With r²SCAN, we obtain for the Hf_In-Ge_In complex in bixbyite In2O3 a complex binding energy (Ge_In^• + Hf_In^• ⇌ (Ge_In–Hf_In)^••, > 0 is attractive) of -0.31 eV. Calculations on BiSbTi4O11 [Cm, monoclinic] with LDA yield an average volume per atom of 11.7 Å3/atom. Calculations on Ce on Ga's site in β-Ga2O3 [C2/m] (site 4i at 0.34 0 0.19) with DD-RSH-CAM (remark: further charges may be stable) yield a free-to-bound emission linewidth at 300 K (hole capture in charge state 0) of 0.76 eV. With r2SCAN+rVV10 with HSE06 band edges, we obtain for a Ba_i center in Ba2ZnSb2 [Ibam, orthorhombic] (in the growth that favours it most) (remark: further charges may be stable) a midgap formation energy of 2.70 eV.